Compound	Space group	Theory	Result
CsNa$_2$PSe$_4$	I-42m, no. 121	DFT (LDA)	volume of the unit cell 458.4 Å³; number of atoms in the cell 16; volume per atom 28.65 Å³
sodium indate	R-3m, no. 166	SevenNet-l3i5 (machine-learned potential)	volume of the unit cell (hexagonal axes, Z = 3) 155.4 Å³
Ni3Se5O	R3	rVV10	volume of the unit cell (hexagonal axes, Z = 3) 475.5 Å³
HgNbO$_3$	P2$_1$/c, no. 14	DFT (r2SCAN)	volume of the unit cell 305.6 Å³; number of formula units Z 4
GdCuPb	P63/mmc	DFT (PBE)	volume of the unit cell 141.3 Å³; number of atoms in the cell 6
CaZrTeO$_6$	P312, no. 149	DFT (r2SCAN)	volume of the unit cell 123.3 Å³; number of formula units Z 1
NbMo2S3Se3	Cm	r2SCAN+D3(BJ)	volume of the unit cell 352.1 Å³; number of formula units Z 2
In$_2$Al$_4$P$_3$Sb$_3$	P3m1, no. 156	TM	volume of the unit cell (Z = 1) 311.8 Å³
La$_2$MnSi$_2$H$_2$	Cmcm, no. 63	DFT (r2SCAN)	volume of the unit cell 494.8 Å³; number of formula units Z 4
zinc-blende cadmium(II) selenide	F-43m, no. 216	optB88-vdW	volume of the unit cell 237.0 Å³; number of atoms in the cell 8
Rb2Co3ZrF12	R-3m	PBE+U	volume of the unit cell (hexagonal axes) 943.9 Å³; number of atoms in the cell 54
zirconium trisulphide	P2$_1$/m, no. 11	r2SCAN+D3(BJ)	volume of the unit cell (Z = 2) 166.2 Å³; volume per atom 20.78 Å³
ZrNi$_4$In	F-43m, no. 216	DFT (PBEsol)	volume of the unit cell 318.3 Å³; number of formula units Z 4
Mg3CdS3Se	Cm	r2SCAN+SOC	volume of the unit cell 387.1 Å³; number of formula units Z 2
WTa$_5$C$_6$	C222, no. 21	DFT (r2SCAN)	volume of the unit cell (24 atoms) 329.4 Å³
ordered Mg$_{0.5}$Zn$_{0.5}$Sc$_2$Se$_4$	F-43m, no. 216	PET-OMat-S (machine-learned potential)	volume of the unit cell (56 atoms) 1391 Å³
Mg$_2$Pb$_3$S$_5$	R-3m, no. 166	rev-vdW-DF2	volume of the unit cell (hexagonal axes, 30 atoms) 712.9 Å³
SrMgZnSi$_2$	I-4, no. 82	PET-OMat-S (machine-learned potential)	volume of the unit cell (40 atoms) 842.5 Å³
ScTa$_3$O$_6$	P6$_3$22, no. 182	DFT (r2SCAN)	volume of the unit cell (20 atoms) 236.2 Å³
LaMn$_2$Ge$_2$	I4/mmm, no. 139	DFT (r2SCAN)	volume of the unit cell 197.2 Å³; number of atoms in the cell 10
Ti$_3$Ir$_2$NiAl$_3$	P-62m, no. 189	DFT (r2SCAN)	volume of the unit cell (9 atoms) 132.3 Å³
PtInSi	P4/nmm, no. 129	DFT (PBEsol)	volume of the unit cell 110.9 Å³; number of formula units Z 2
CdZnO2	P3m1	SevenNet-l3i5 (machine-learned potential)	volume of the unit cell 117.3 Å³; number of formula units Z 2
CuCdAuSiSe$_4$	I-4, no. 82	DFT (r2SCAN)	volume of the unit cell (16 atoms) 379.2 Å³
titanium(IV) sulfide	P4$_2$/mnm, no. 136	SCAN+rVV10	volume of the unit cell (6 atoms) 116.7 Å³
Sr5Mg2Zn	Pbam	DFT (r2SCAN)	volume of the unit cell 633.8 Å³; number of formula units Z 2; volume per atom 39.61 Å³
LiPbCl3	Pnma	r2SCAN+rVV10	volume of the unit cell 470.6 Å³; number of formula units Z 4; volume per atom 23.53 Å³
ordered SrSe$_{0.5}$Te$_{0.5}$	R3m, no. 160	r2SCAN+rVV10	volume of the unit cell (hexagonal axes, 12 atoms) 547.3 Å³; volume per atom 45.61 Å³
B$_6$As$_5$Sb	Cm, no. 8	DFT (PBEsol)	volume of the unit cell (24 atoms) 344.0 Å³
ordered In$_{0.5}$Ga$_{0.5}$N	P3m1, no. 156	DFT (PBEsol)	volume of the unit cell 53.59 Å³; number of atoms in the cell 4; volume per atom 13.40 Å³
ZrPdSi	P-62m, no. 189	MACE-MPA-0 (machine-learned potential)	volume of the unit cell (Z = 3) 149.2 Å³; volume per atom 16.57 Å³
IrPt$_2$Sn$_4$	R-3m, no. 166	PET-OMat-S (machine-learned potential)	volume of the unit cell (hexagonal axes) 454.0 Å³; number of formula units Z 3; volume per atom 21.62 Å³